Simulation summary

[r2SCAN+rVV10] C12H24INaO6 (R-3): mean Bader atomic volume of sodium = 7.9 Å³, mean Bader atomic volume of hydrogen = 6.7 Å³, mean Bader atomic volume of carbon = 7.4 Å³, mean Bader atomic volume of oxygen = 12.9 Å³, mean Bader atomic volume of iodine = 63.6 Å³
[DFT (PBEsol)] Mg3BeTe4 (I-42m): bulk modulus = 41 GPa
[r2SCAN meta-GGA] Zn2Rh7Ca3 (R-3m): real part of the relative permittivity at 633 nm = -14, ε″(633 nm) = 24
[DFT-LDA] AlB3As4 (R3m), at a pressure of 10 GPa: cell volume per atom = 14.1 Å^3/atom
[PBEsol+DMFT at 600 K with a fixed double counting] AlFe2Si (P2_1), double counting: fixed, bands: pbesol, kelvin: 600: magnetic-ion character at the poorer band edge in DMFT, set to 0 if gapless or if a wide band determines the gap = 0.00 %
[HSE06 hybrid DFT] SbFeO3 (Pm) (remark: not the ground state): computed band gap = 2.28 eV
[r2SCAN+rVV10] Ti2Ba5As6 (Pbam): DOS effective mass m_d* of the conduction band = 1.9 m_0, N_c at 300 K = 6.3e+19 cm⁻³, energy offset of the second conduction band from the first = 0.00 eV, hole effective mass = 1.1 m_0, m*_DOS,h = 1.7 m_0, N_v at 300 K = 5.6e+19 cm⁻³
[r2SCAN meta-GGA] Pd4CuAgAu2 (P4/mmm): Cu quadrupolar coupling constant C_Q (absolute value) = 2.06 MHz, highest Cu NQR frequency = 1.03 MHz, electric field gradient (EFG) V_zz at silver nuclei = 0.49 ×10²¹ V/m², EFG asymmetry parameter η at the Ag site = 0.00
[r2SCAN+U] V4Mn3GdO12 (R-3) (remark: has imaginary modes; without LO-TO splitting): highest-frequency Γ mode without LO–TO splitting = 593 1/cm
[r2SCAN meta-GGA] ZnHf4Ge (P4/mcc): product of resistivity and electron mean free path along the least favourable axis = 21.6 ×10⁻¹⁶ Ω m²
[r2SCAN meta-GGA] CoCr2Se3S (Cm): per-axis rms displacement of Co atoms from equilibrium at 298 K = 0.102 Å, per-axis rms displacement of Cr atoms from equilibrium at 298 K = 0.078 Å, per-axis rms displacement of Se atoms from equilibrium at 298 K = 0.078 Å, per-axis rms displacement of S atoms from equilibrium at 298 K = 0.080 Å
[r2SCAN+rVV10 with HSE06 band edges] SnCdAsP (I2_12_12_1), As_P, under the most favorable growth conditions for the defect: E_form at the VBM (q = 0) = -0.02 eV
[r2SCAN meta-GGA] MgCuLaS3(001) (P2_1/m), top layer S, then MgS, from the bulk band edges: surface ionisation energy = 5.09 eV
[r2SCAN+rVV10] CaZnF4(001)/cubic ZrO2(110) interface: interface separation energy = 1.46 J/m^2, shortest nearest-neighbor distance across the interface = 2.17 Å, potential step due to the interface dipole = 0.609 eV
[r2SCAN+rVV10] AsP3 (Cm): layer exfoliation energy = 15.6 meV/Å^2, E_exf per atom = 76 meV/atom, electrostatic potential step across the monolayer = 0.27 eV, layer thickness d (between outermost atomic centres) = 1.33 Å
[r2SCAN+rVV10] SrKSb (P4/nmm): electron effective mass m* = 0.33 m_0
[r2SCAN meta-GGA] Ga3NiYGe (I4mm): DOS(E_F) = 0.36 per eV per atom
[r2SCAN+rVV10 with HSE06 band edges] GaP(110) grown on trigonal SiO2(10-10): hole barrier from GaP into SiO2 = 3.59 eV, electron barrier from SiO2 into GaP = -2.06 eV
[r2SCAN+rVV10 with HSE06 band edges] Cd4TeSe3 (R3m), F on Te's site, in the growth that favours it most: midgap formation energy = 0.46 eV
[r2SCAN meta-GGA] AgIr2Sc4 (R-3m): N_3d(E_F) of Sc in states/(eV·Sc atom) = 0.62, N_5d(E_F) of Ir in states/(eV·Ir atom) = 0.12, N_4d(E_F) of Ag in states/(eV·Ag atom) = 0.057
[r2SCAN+rVV10] TlTmS2 (R-3m), at 300 K: median heat-carrier MFP = 11 nm, median v_g of heat-carrying phonons = 1.8 km s⁻¹, median phonon scattering time for heat-carrying modes = 5.9 ps
[r2SCAN meta-GGA] PdNi3Ti2HfAs4 (Pm): cell volume per atom = 15.5 Å^3/atom
[HSE06 hybrid DFT] ZnSiSb2 (Pna2_1): computed lowest direct bandgap = 1.023 eV
[r2SCAN meta-GGA] C15 YFe2 (Fd-3m), (110) surface, ending in YFe over Fe: work function φ = 3.12 eV
[r2SCAN meta-GGA] Nb2ON2F (Fmmm): theoretical density = 5.06 g/cm^3, ΔE vs. competing phases = 59 meV/atom, atomisation energy per atom = 6.34 eV per atom, total density of states (TDOS) at E_F = 0.23 per eV per atom
[r2SCAN meta-GGA] PdCu2F6 (C2/c): cell volume per atom = 13.4 Å^3/atom
[r2SCAN with HSE06 band edges] Al2GaN3 (Cm), Al_i (remark: further charges may be stable): (+1/0) donor level above the valence band = 4.32 eV, (+1/0) donor level below the conduction band = 0.37 eV, (0/−1) acceptor level above the valence band = 4.41 eV, (0/−1) acceptor level below the conduction band = 0.27 eV
[r2SCAN meta-GGA] Ca5Si7 (P-62m): product of resistivity and electron mean free path along the least favourable axis = 138 ×10⁻¹⁶ Ω m²
[r2SCAN shifted to the HSE06 gap] Ru3PbNa2O8 (R3m): computed energy difference ΔE (absorption onset minus band gap) = 0.18 eV, energy at which direct absorption first reaches 10 per micrometre = 1.53 eV, absorption coefficient at 589 nm from direct transitions = 30 per μm, η_max of an ideal 0.5 μm thick solar cell (direct transitions only) = 28.7 %
[r2SCAN meta-GGA] Zn7Pt4La3 (C2/m): stiffness coefficient c11 = 143 GPa, stiffness coefficient c12 = 74.9 GPa, stiffness coefficient c13 = 66.5 GPa, stiffness coefficient c22 = 146 GPa, stiffness coefficient c23 = 93.4 GPa, stiffness coefficient c33 = 127 GPa
[r2SCAN meta-GGA] amorphous Co0.75B0.2Cr0.05 (remark: a learned potential made the glass): mass per unit volume = 8.22 g/cm^3
[r2SCAN+rVV10 with HSE06 band edges] ordered SrSe0.75S0.25 (R-3m), V_S (remark: further charges may be stable): zero-phonon line for electron capture in charge state +2 = 1.85 eV, ⟨ħω⟩ (e⁻ capture, initial q = +2) = 19 meV